Task: estimate the r²SCAN result for Fe13Ge2 (iron germanide) in C2/m, no. 12.
Answer: conventional cell volume 357.3 Å³ and number of atoms in the cell 30

Task: estimate the r²SCAN result for LiNa3H4Se4 in P2, no. 3.
Answer: conventional cell volume 277.9 Å³ and number of formula units Z 1

Task: estimate the r²SCAN result for the Ti-Co-Rh-Sn compound TiCoRhSn in F-43m, no. 216.
Answer: conventional cell volume (Z = 4) 240.2 Å³

Task: estimate the r²SCAN result for LaCaS2F in P4/nmm, no. 129.
Answer: conventional cell volume 208.6 Å³ and number of atoms in the cell 10

Task: estimate the WC result for Sr2HfSnO6 (strontium hafnium tin oxide) in P4/mmm, no. 123.
Answer: conventional cell volume (10 atoms) 137.2 Å³

Task: estimate the GGA-PBEsol result for the Ca-Pd-Au compound Ca2PdAu in Immm, no. 71.
Answer: conventional cell volume 174.9 Å³, number of formula units Z 2 and volume per atom 21.86 Å³

Q: What does r2SCAN+rVV10 give for Y3H2 (yttrium hydride) in P63/mmc, no. 194?
A: The conventional cell volume (Z = 2) is 204.9 Å³ and the volume per atom is 20.49 Å³.

Task: estimate the vdW-DF3-opt1 result for Zr3Te4 in R-3m.
Answer: conventional cell volume (hexagonal axes, Z = 3) 574.8 Å³ and volume per atom 27.37 Å³